DFT results

Crystal	Space group	Case	Theory	Remark	Result
YSbO₄	I4₁/a	-	MACE-MPA-0 (machine-learned potential)	-	volume 13 Å³/atom
LaYS3	Pnma	at 300 K	r2SCAN+rVV10	-	lattice thermal conductivity 1.3 W/(m K); isotopically pure lattice thermal conductivity 1.3 W/(m K); lattice thermal conductivity in 100 nm grains 1.1 W/(m K); lattice thermal diffusivity 0.86 mm²/s; isochoric heat capacity 1.53 MJ/(m³ K); heat capacity weighted anharmonic linewidth percent of frequency 3.1
Tb4MgIr	F-43m	-	r2SCAN	-	field gradient Vzz (Mg) -0.09 ×10²¹ V/m²; field gradient's asymmetry (Mg) 0.00; quadrupole coupling size (Mg) 0.436 MHz; highest NQR line (Mg) 0.131 MHz
Mg4AuCu	I422	Ag substituting for Cu, 1 in 4	r2SCAN	-	substitution energy -0.1 eV
YCu₂Sb₂S₂O₄	I4/mmm	bromine at the sulfur position, 1/8 substitution	r2SCAN+D3(BJ)	-	lattice constant a 3.762 Å; lattice constant c 23.50 Å; mean distance from the doped site to its 4 nearest neighbours 2.732 Å; change in volume per atom 1.644 %
LaNi4Sb2	P42/mnm	-	r2SCAN	-	unscreened plasma energy of free electrons 2.97 eV; least unscreened plasma energy over polarisations 2.86 eV; lowest plasmon 15.19 eV; plasmonic quality −ε1/ε2 at 633 nm 0.03; sunlight absorbed by an opaque piece 47 %; daylight through a 10 nm film 31 %
KNaIrBr₆	P312	-	r2SCAN+rVV10	-	field gradient Vzz (K) -0.52 ×10²¹ V/m²; field gradient's asymmetry (K) 0.00; quadrupole coupling size (K) 0.760 MHz; highest NQR line (K) 0.380 MHz; field gradient Vzz (Na) 0.43 ×10²¹ V/m²; field gradient's asymmetry (Na) 0.00
P₂S₅	C2/c	-	HSE06	-	calculated least direct gap 2.58 eV; calculated band gap with spin-orbit coupling 2.51 eV
CdZnSe₂	R3m	-	HSE06 with spin–orbit coupling	-	undoped conductivity over relaxation time (900 K) 0.00021 ×10¹⁸ per Ω m s
ZrTiSn	P-62m	-	r2SCAN	metallic, and in good metals electrons carry most of the heat	bulk over shear modulus 2.15; longitudinal sound speed 5.29 km/s; transverse sound speed 2.83 km/s; mean sound speed 3.16 km/s; Debye temperature 342 K; minimum lattice thermal conductivity 0.80 W/(m K)
RuAl/GaP(001) metal-semiconductor junction	-	-	r2SCAN with HSE06 band edges	this method failed a lab check: a barrier's change between two contacts on one III–V crystal; this method failed a lab check: a barrier's change between two nitrides or other such compounds on Si or Ge	electron barrier 1.42 eV; hole barrier 0.82 eV
CsRbCa₂Bi₂	P4mm	at a temperature of 600 K	r2SCAN+rVV10	-	median free path (heat carriers) 7.6 nm; median speed (heat carriers) 1.5 km/s; median lifetime (heat carriers) 5.2 ps
CaMnIrP₂	I-4m2	-	r2SCAN	-	formation energy -0.9 eV/atom
Li₆Zn₃N₄	P3m1	-	HSE06	-	calculated band gap 1.5 eV
YFe₄Si	Cmmm	(1 1 0) face, outermost layer Fe, subsurface FeSi and, on the other side, outermost layer YFe, subsurface Fe	r2SCAN	-	mean surface energy 1.94 J/m²; mean tensile surface stress averaged over directions 1.3 N/m
franklinite (ZnFe₂O₄)	-	-	r2SCAN+U	-	field gradient Vzz (Zn) -0.059 ×10²¹ V/m²; field gradient's asymmetry (Zn) 0.00; quadrupole coupling size (Zn) 0.174 MHz; highest NQR line (Zn) 0.052 MHz; field gradient Vzz (Fe) -1.39 ×10²¹ V/m²; field gradient's asymmetry (Fe) 0.08
cubic BaZrO₃	-	zirconium interstitial, in the growth limit that most favours this defect	r2SCAN with HSE06 band edges	further charges may be stable	formation energy with Fermi level at valence band top (charge +4) -8.61 eV; formation energy with Fermi level at valence band top (charge +3) -4.79 eV; formation energy with Fermi level at valence band top (charge 0) 7.03 eV; formation energy with Fermi level at valence band top (charge -1) 11.31 eV
nitratine (NaNO₃)	-	positive charge carriers (holes)	HSE06 with spin–orbit coupling	The holes are so heavy that they may hop rather than move in bands, which the calculation assumes	Seebeck coefficient at 600 K (doping 1e+18 per cm³) 912 μV/K; Seebeck coefficient at 600 K (doping 1e+19 per cm³) 713 μV/K; Seebeck coefficient at 600 K (doping 1e+20 per cm³) 515 μV/K; Seebeck coefficient at 600 K (doping 1e+21 per cm³) 315 μV/K
CsCr₃O₈	Pnma	-	r2SCAN+U	-	formation energy -2.0 eV/atom
Nb₃AsN	Pm-3m	-	rMS-RPBEl	-	volume 15 Å³/atom
MgYAu2Cd2	P-3m1	+1% biaxial strain in the (0001) plane	r2SCAN+rVV10	-	volume 21 Å³/atom
Ba₃HfMn₂O₉	P3m1	-	HSE06	-	calculated band gap 2.8 eV
Bi4Co6O19	R3	-	r2SCAN+U	-	formation energy -1.0 eV/atom
CaCdZn₂S₄	Amm2	-	r2SCAN+D3(BJ)-ATM	-	lowest optical phonon at the zone centre (negative if imaginary) 46.56 cm⁻¹; mean electronic relative permittivity 5.021; long-wavelength refractive index (mean over directions) 2.241